Formula & Symmetry & Method & Volume of the conventional unit cell (Z = 16) [Å³] \\
\hline
bixbyite In2O3 & Ia-3 & DFT-r2SCAN & 1048 \\